tetragonal K10O3I4 in I4/mmm | r²SCAN+rVV10 | volume of the unit cell: 1051 Å³ | number of atoms in the cell: 34
orthorhombic Fe8SnSe18 in Pnnm | r²SCAN+rVV10 | conventional cell volume: 935.3 Å³ | number of atoms in the cell: 54 | volume per atom: 17.32 Å³
SnI2Cl6 in C2/m | optB86b-vdW | volume of the unit cell (18 atoms): 570.8 Å³
tetragonal NbRu5NiAl5 in I-4m2 | HSE06 hybrid DFT | volume of the conventional unit cell (24 atoms): 320.4 Å³ | volume per atom: 13.35 Å³
orthorhombic Sc2TiPd3 in Cmmm | HSE06 hybrid DFT | unit cell volume: 208.8 Å³ | number of formula units Z: 2
KCu3Te2 in C2/m | r2SCAN meta-GGA | volume of the unit cell: 560.9 Å³ | number of atoms in the cell: 24 | volume per atom: 23.37 Å³
rhombohedral Mg2PCl in R3m | DFT (PBE) | conventional cell volume (hexagonal axes, Z = 3): 312.1 Å³
orthorhombic BaPt2Si in Pmmn | DFT (PBEsol) | volume of the conventional unit cell: 179.0 Å³ | number of atoms in the cell: 8 | volume per atom: 22.38 Å³
trigonal Zn2TiO4 in P-3m1 | DFT (PBEsol) | unit cell volume: 158.8 Å³ | number of formula units Z: 2
monoclinic Ta3Al3Bi4 in Cm | r²SCAN+rVV10 | volume of the unit cell: 3851 Å³ | number of formula units Z: 16 | volume per atom: 24.07 Å³
Tl2CdGeTe4 in I-42m | r2SCAN meta-GGA | unit cell volume: 526.6 Å³ | number of formula units Z: 2 | volume per atom: 32.91 Å³
orthorhombic LiSr4CuO4(CO3)2 in Amm2 | r²SCAN+rVV10 | volume of the conventional unit cell (Z = 2): 453.6 Å³
ZnBe2Te3 in Cmc21 | r²SCAN+rVV10 | unit cell volume (24 atoms): 579.6 Å³
orthorhombic Mg2VO3 in Immm | r2SCAN meta-GGA | cell volume (12 atoms): 114.0 Å³
tetragonal Hf5N4 in I4/m | CHGNet 0.3.0 (machine-learned potential) | unit cell volume (Z = 2): 232.1 Å³ | volume per atom: 12.89 Å³
NbSeS in P63mc | DFT-LDA | unit-cell volume: 113.6 Å³ | number of atoms in the cell: 6
rock-salt BaSe | PET-MAD-S 1.6+D3(BJ) (machine-learned potential) | cell volume V: 287.6 Å³ | number of atoms in the cell: 8 | volume per atom: 35.95 Å³
cubic Cs3AlF6 in Fm-3m | r²SCAN+rVV10 | unit cell volume (Z = 4): 775.6 Å³
tetragonal W2MoSi6 in I4/mmm | r2SCAN meta-GGA | unit cell volume (Z = 2): 241.5 Å³ | volume per atom: 13.42 Å³
cubic La2CoMnO6 | DFT (PBE) | unit-cell volume: 456.0 Å³ | number of atoms in the cell: 40
monoclinic TaNb3Pt2Si4 in Cm | DFT (PBEsol) | unit cell volume: 301.1 Å³ | number of atoms in the cell: 20 | volume per atom: 15.06 Å³
Mg2BiS in R-3m | r²SCAN+rVV10 | conventional cell volume (hexagonal axes, Z = 3): 262.6 Å³
tetragonal Ta2Nb2GeSi in P4mm | HSEsol | volume of the unit cell: 97.66 Å³ | number of formula units Z: 1 | volume per atom: 16.28 Å³
orthorhombic LaLuO3 in Pnma | HSE06 hybrid DFT | volume of the unit cell (Z = 4): 293.4 Å³
hexagonal MnSi2 in P6422 | r2SCAN meta-GGA | volume of the unit cell: 103.2 Å³ | number of atoms in the cell: 9
cubic Au2In in Fd-3m | WC | conventional cell volume (24 atoms): 480.4 Å³
tetragonal BaMn2As2 in I4/mmm | HSEsol | unit cell volume: 231.7 Å³ | number of formula units Z: 2 | volume per atom: 23.17 Å³
tetragonal Rb2GeBr5Cl in I4mm | HSE06+D3 | cell volume (18 atoms): 538.4 Å³
InSnSb2 in R-3m | HISS | volume of the unit cell (hexagonal axes): 335.1 Å³ | number of formula units Z: 3
orthorhombic HfNbTiN3 in Imm2 | SevenNet-0 (machine-learned potential) | unit cell volume (12 atoms): 130.3 Å³
tetragonal Si5GeN8 in I-4 | DFT-LDA | conventional cell volume: 270.1 Å³ | number of formula units Z: 2 | volume per atom: 9.647 Å³
monoclinic Mg3La3AlGa2Si3 in C2 | r²SCAN+SOC | conventional cell volume: 567.8 Å³ | number of atoms in the cell: 24 | volume per atom: 23.66 Å³